{"compound": "Al3P2Sb", "space_group": "I-4m2", "method": "SOGGA", "computed smallest direct gap [eV]": 1.042}
{"compound": "Sn7GeAs8Se8", "space_group": "P2", "method": "rVV10", "computed smallest direct gap [eV]": 0.901}
{"compound": "BaSrAsBr", "space_group": "R3m", "method": "vdW-DF2", "computed smallest direct gap [eV]": 1.092}
{"compound": "CSe2", "space_group": "Pnma", "system": "P = 2 GPa", "method": "HSE06+D3", "computed smallest direct gap [eV]": 2.713}
{"compound": "magnesium cadmium zinc sulfide Mg2CdZn2S5", "space_group": "R3m", "method": "DFT-HSE06", "computed smallest direct gap [eV]": 3.051, "hole mass (harmonic mean over directions) [m_e]": 0.639}
{"compound": "Hf2ZrPtS8", "space_group": "C2/m", "method": "LC-ωPBE", "computed smallest direct gap [eV]": 6.218}
{"compound": "In4Ga2P5As", "space_group": "P3m1", "system": "+3% uniaxial strain along [1-100]", "method": "r2SCANh", "computed smallest direct gap [eV]": 0.846}
{"compound": "ordered Al0.5Ga1.5S3", "space_group": "P1", "method": "B3LYP", "computed smallest direct gap [eV]": 3.163}
{"compound": "calcium lead telluride CaPb2Te3", "space_group": "Immm", "method": "DFT-r2SCAN", "computed smallest direct gap [eV]": 1.754}
{"compound": "Mn2GeSe4", "space_group": "I-42m", "method": "DFT-HSE06", "computed smallest direct gap [eV]": 2.405, "largest spin moment on one atom [μB]": 4.335}